trigonal Co₆PtGe₄ [No. 156] ((0001) plane strained biaxially by -3%) was studied in PBEsol+DMFT, where its electronic specific heat coefficient Cel/T equals 53.78 mJ/(mol K²).

tetragonal La₅Ni₂Zn [No. 140] was studied in DFT (r2SCAN), where its energy above the convex hull equals 28 meV per atom, its E_coh per atom equals 4.02 eV atom⁻¹, its Fermi-level density of states equals 0.91 per eV per atom, its Sommerfeld constant without mass enhancement equals 17.04 mJ/(mol K²) and its calculated density equals 6.75 g/cm3.

orthorhombic Ti₃Sn was studied in DFT (r2SCAN), where its molar heat capacity at constant volume at 50 K equals 21.2 J/(mol K), its molar heat capacity at constant volume at 100 K equals 58.8 J/(mol K), its molar heat capacity at constant volume at 200 K equals 86.0 J/(mol K), its molar heat capacity at constant volume at 298 K equals 93.2 J/(mol K), its molar heat capacity at constant volume at 600 K equals 98.0 J/(mol K) and its molar heat capacity at constant volume at 1000 K equals 99.2 J/(mol K).

Within DFT (r2SCAN), orthorhombic Nb₁₂MoIn₃ [No. 47] is found to have an energy above the convex hull of 14 meV per atom, an E_coh per atom of 5.69 eV atom⁻¹, a Fermi-level density of states of 0.97 per eV per atom, a Sommerfeld constant without mass enhancement of 36.5 mJ/(mol K²) and a calculated density of 8.77 g/cm3.

rhombohedral CrTeS [No. 166] was studied in r2SCAN+rVV10, where its energy above the convex hull equals 119 meV per atom, its E_coh per atom equals 3.71 eV atom⁻¹, its Fermi-level density of states equals 0.36 per eV per atom, its Sommerfeld constant without mass enhancement equals 2.55 mJ/(mol K²), its calculated density equals 5.29 g/cm3 and its spin-orbit-corrected formation energy per atom equals -0.596 eV atom⁻¹.

Zr4Ni2Al5 [P2/m] was studied in DFT (r2SCAN), where its energy above the convex hull equals 147 meV per atom, its E_coh per atom equals 5.03 eV atom⁻¹, its Fermi-level density of states equals 0.47 per eV per atom, its Sommerfeld constant without mass enhancement equals 12.2 mJ/(mol K²) and its calculated density equals 5.25 g/cm3.

orthorhombic Ca₂₃PbGe₄O₃₂ [No. 65] was studied in r2SCAN, harmonic, where its ω_upper/ω_lower of the lowest phonon gap (r2SCAN, 1 if none) equals 1, its zero-point energy (r2SCAN) equals 58.3 meV per atom and its vibrational entropy S_vib at 298 K (r2SCAN) equals 1170 J/(mol K).

Within PBEsol+DMFT, orthorhombic Ru₃Co [No. 44] is found to have an electronic specific heat coefficient Cel/T of 15.592 mJ/(mol K²).

Within PBEsol+DMFT, orthorhombic CoNi [No. 51] (at 5 gigapascals) is found to have an electronic specific heat coefficient Cel/T of 43.52 mJ/(mol K²).

Within DFT (r2SCAN), tetragonal Er₁₁In₆Ge₄ [No. 139] is found to have an energy above the convex hull of 0.0 meV per atom, a Fermi-level density of states of 0.38 per eV per atom, a Sommerfeld constant without mass enhancement of 18.7 mJ/(mol K²) and a calculated density of 9.03 g/cm3.

Within DFT (r2SCAN), monoclinic V₃C₂ [No. 11] is found to have an energy above the convex hull of 89 meV per atom, an E_coh per atom of 6.38 eV atom⁻¹, a Fermi-level density of states of 0.66 per eV per atom, a Sommerfeld constant without mass enhancement of 7.70 mJ/(mol K²) and a calculated density of 5.75 g/cm3.

Nb6AlSb [Pm-3] was studied in DFT (r2SCAN), where its energy above the convex hull equals 27 meV per atom, its E_coh per atom equals 5.88 eV atom⁻¹, its Fermi-level density of states equals 1.13 per eV per atom, its Sommerfeld constant without mass enhancement equals 21.28 mJ/(mol K²), its calculated density equals 8.16 g/cm3 and its spin-orbit-corrected formation energy per atom equals -0.286 eV atom⁻¹.

Within PBEsol+DMFT, Zn3Pt6CoNi2 [C2/m] (on the lattice of Mg3Pt6CoNi2) is found to have an electronic specific heat coefficient Cel/T of 210.2 mJ/(mol K²).

Within DFT (r2SCAN), Co2Al5 [P63/mmc] is found to have a vibrational entropy S_vib at T = 50 K of 4.2 J/(mol K), a vibrational entropy S_vib at T = 100 K of 30.1 J/(mol K), a vibrational entropy S_vib at T = 200 K of 98.7 J/(mol K), a vibrational entropy S_vib at T = 298 K of 154.7 J/(mol K), a vibrational entropy S_vib at T = 600 K of 266.7 J/(mol K) and a vibrational entropy S_vib at T = 1000 K of 354.2 J/(mol K).

Within DFT (r2SCAN), tetragonal CsF₂ [No. 139] is found to have a vibrational entropy S_vib at T = 50 K of 23.7 J/(mol K), a vibrational entropy S_vib at T = 100 K of 56.7 J/(mol K), a vibrational entropy S_vib at T = 200 K of 100.2 J/(mol K), a vibrational entropy S_vib at T = 298 K of 128.1 J/(mol K), a vibrational entropy S_vib at T = 600 K of 178.8 J/(mol K) and a vibrational entropy S_vib at T = 1000 K of 216.9 J/(mol K).

triclinic Rb₄SnO₄ [No. 2] was studied in DFT (r2SCAN), where its molar heat capacity at constant volume at 50 K equals 85.5 J/(mol K), its molar heat capacity at constant volume at 100 K equals 139.5 J/(mol K), its molar heat capacity at constant volume at 200 K equals 181.8 J/(mol K), its molar heat capacity at constant volume at 298 K equals 199.8 J/(mol K), its molar heat capacity at constant volume at 600 K equals 216.9 J/(mol K) and its molar heat capacity at constant volume at 1000 K equals 221.4 J/(mol K).

Within DFT (r2SCAN), tetragonal LaSc₄Au₅ [No. 123] is found to have an energy above the convex hull of 23 meV per atom, an E_coh per atom of 4.56 eV atom⁻¹, a Fermi-level density of states of 0.60 per eV per atom, a Sommerfeld constant without mass enhancement of 14.0 mJ/(mol K²), a calculated density of 10.51 g/cm3 and a spin-orbit-corrected formation energy per atom of -0.880 eV atom⁻¹.

Within DFT (r2SCAN), Ga2Te5 [I4/m] is found to have a mean coefficient of linear thermal expansion at T = 300 K of 13.55 10⁻⁶/K, an α⊥c(300 K) of 16.01 10⁻⁶/K, a c-axis coefficient of thermal expansion (CTE) at 300 K of 8.636 10⁻⁶/K, a mean Gruneisen parameter ⟨γ⟩ (300 K) of 0.592, a molar heat capacity at constant pressure and 300 K of 170.38 J/(mol K) and an entropy at 298.15 K of 307.30 J/(mol K).

Within DFT (r2SCAN), trigonal La₂Pd₄AlSn [No. 164] is found to have an energy above the convex hull of 61 meV per atom, an E_coh per atom of 4.76 eV atom⁻¹, a Fermi-level density of states of 0.59 per eV per atom, a Sommerfeld constant without mass enhancement of 11.12 mJ/(mol K²), a calculated density of 8.19 g/cm3 and a spin-orbit-corrected formation energy per atom of -0.871 eV atom⁻¹.

LiSc2SnO [P4/mmm] was studied in DFT (r2SCAN), where its energy above the convex hull equals 9 meV per atom, its E_coh per atom equals 4.84 eV atom⁻¹, its Fermi-level density of states equals 0.36 per eV per atom, its Sommerfeld constant without mass enhancement equals 4.20 mJ/(mol K²), its calculated density equals 4.74 g/cm3 and its spin-orbit-corrected formation energy per atom equals -1.694 eV atom⁻¹.

Within DFT (r2SCAN), rocksalt chromium mononitride (CrN) is found to have a vibrational entropy S_vib at T = 50 K of 0.4 J/(mol K), a vibrational entropy S_vib at T = 100 K of 3.6 J/(mol K), a vibrational entropy S_vib at T = 200 K of 15.8 J/(mol K), a vibrational entropy S_vib at T = 298 K of 28.4 J/(mol K), a vibrational entropy S_vib at T = 600 K of 57.6 J/(mol K) and a vibrational entropy S_vib at T = 1000 K of 81.8 J/(mol K). As measured, it has a standard entropy of 38 J/(mol K) (298 K).

Within PBEsol+DMFT, RuPt5 [Amm2] is found to have an electronic specific heat coefficient Cel/T of 29.706 mJ/(mol K²).

hexagonal nickel dioxide (NiO2) [No. 186] was studied in r2SCAN+U+rVV10, where its vibrational entropy S_vib at T = 50 K equals 1.5 J/(mol K), its vibrational entropy S_vib at T = 100 K equals 6.0 J/(mol K), its vibrational entropy S_vib at T = 200 K equals 19.8 J/(mol K), its vibrational entropy S_vib at T = 298 K equals 35.7 J/(mol K), its vibrational entropy S_vib at T = 600 K equals 76.5 J/(mol K) and its vibrational entropy S_vib at T = 1000 K equals 111.9 J/(mol K).

Within PBEsol+DMFT, trigonal Co₂SnGe₂ [No. 164] is found to have an electronic specific heat coefficient Cel/T of 12.255 mJ/(mol K²).